Computed values

DFT (r2SCAN) gives Co in dilute solid solution in ScRh3Si7 (space group R-3c) (remark: it replaces Rh; with a chemical potential of -1.72 eV for the replaced atom) a heat of solution from its element of -0.81 eV.

DFT (r2SCAN) predicts that La in dilute solid solution in MAX-phase Ti2AlN (remark: it replaces Al; with a chemical potential of -0.78 eV for the replaced atom) has a heat of solution from its element of 2.21 eV.

DFT (r2SCAN) predicts that Ta in dilute solid solution in rock-salt yttrium arsenide (remark: it replaces Y; with a chemical potential of -3.63 eV for the replaced atom) has a heat of solution from its element of -0.03 eV.

DFT (r2SCAN) predicts that Mn in dilute solid solution in zirconium silicon selenide (space group P4/nmm) (remark: it replaces Zr; with a chemical potential of -2.5 eV for the replaced atom) has a heat of solution from its element of 0.44 eV.

DFT (r2SCAN) predicts that Mn in dilute solid solution in tetragonal hafnium dihydride (remark: it replaces Hf; with a chemical potential of -0.38 eV for the replaced atom) has a heat of solution from its element of 1.08 eV.

DFT (r2SCAN) predicts that a dilute Y atom occupying a Mn lattice site in manganese tetraboride (space group No. 58) (remark: with a chemical potential of -1.18 eV for the replaced atom) has a heat of solution from its element of 6.78 eV.

DFT (r2SCAN) predicts that Zn in dilute solid solution in Mn2Ge (space group P6_3/mmc) (remark: it replaces Ge; with a chemical potential of -0.36 eV for the replaced atom) has a heat of solution from its element of -0.25 eV.

DFT (r2SCAN) gives a dilute Mn solute in Ir2Si (space group Pnma) (remark: it replaces Si; with a chemical potential of -1.7 eV for the replaced atom) a heat of solution from its element of -0.67 eV.

DFT (r2SCAN) predicts that Al in dilute solid solution in ordered Zr0.5Ti0.5N (space group P4/mmm) (remark: it replaces Zr; with a chemical potential of -2.88 eV for the replaced atom) has a heat of solution from its element of -1.18 eV.

DFT (r2SCAN) predicts that a dilute Si solute in Ni20Ga3B6 (space group Fm-3m) (remark: it replaces Ga; with a chemical potential of -1.01 eV for the replaced atom) has a heat of solution from its element of -1.20 eV.

DFT (r2SCAN) gives a dilute Cu solute in orthorhombic CoSe2 (space group Pnnm) (remark: it replaces Co; with a chemical potential of -1.01 eV for the replaced atom) a heat of solution from its element of -0.19 eV.

DFT (r2SCAN) predicts that Ga in dilute solid solution in α-tungsten (remark: it replaces W) has a heat of solution from its element of 0.72 eV, a heat of solution at saturation of 0.83 eV, a change of volume of -1.3 Å³ per solute atom and a strongest binding with a neighbouring vacancy of 0.43 eV.

DFT (r2SCAN) gives Se in dilute solid solution in BaNi2Si (space group Pmmn) (remark: it replaces Si; with a chemical potential of -1.82 eV for the replaced atom) a heat of solution from its element of -1.72 eV.

DFT (r2SCAN) predicts that Bi in dilute solid solution in Cr3PdN (space group P-4m2) (remark: it replaces Pd; with a chemical potential of -0.3 eV for the replaced atom) has a heat of solution from its element of 0.78 eV.

DFT (r2SCAN) predicts that Au in dilute solid solution in dinickel silicide (space group Pnma) (remark: it replaces Si; with a chemical potential of -1.27 eV for the replaced atom) has a heat of solution from its element of 1.05 eV.

DFT (r2SCAN) predicts that a dilute O substitutional on N (ON) in hexagonal tungsten mononitride (space group P-6m2) (remark: with a chemical potential of -0.94 eV for the replaced atom) has a heat of solution from its element of -1.11 eV.

DFT (r2SCAN) predicts that a dilute Co solute in Ba2Mn3Sb2O2 (space group I4/mmm) (remark: it replaces Mn; with a chemical potential of -0.07 eV for the replaced atom) has a heat of solution from its element of 0.73 eV.

DFT (r2SCAN) predicts that Ga in dilute solid solution in ordered TiGe0.5Si0.5 (space group P2_1/m) (remark: it replaces Ge; with a chemical potential of 0.0 eV for the replaced atom) has a heat of solution from its element of 0.08 eV.

DFT (r2SCAN) gives a dilute Al solute in kagome Fe3Sn2 (space group R-3m) (remark: it replaces Sn; with a chemical potential of 0.0 eV for the replaced atom) a heat of solution from its element of -0.41 eV.

DFT (r2SCAN) gives Ta in dilute solid solution in hexagonal Mn3Sn (remark: it replaces Mn; with a chemical potential of 0.0 eV for the replaced atom) a heat of solution from its element of 0.17 eV.